First-principles data

Formula; Symmetry; Case; Method; Remark; Computed band-gap energy [eV]
rock-salt TiC; Fm-3m; -; GGA-PBE; -; 0.0
Hf2S2Se4Zr; Cm, no. 8; pressurized to 2 GPa; DFT-LDA; -; 0.3
Cd6O20TeTi6; P1, no. 1; -; HSE; -; 3.7
Hf2N3V; P-3m1, no. 164; -; GGA-PBE; doubtful; 0.0
Tl2SrCl4; P4/mmm; -; r²SCAN+rVV10; -; 3.3
Th2Ni3S2; R-3m; -; r²SCAN; -; 0.0
Cl6CsInSn; P212121, no. 19; -; HSEsol; -; 4.5
Ga5PAs3Sb; Cm; -; HSE; -; 1.3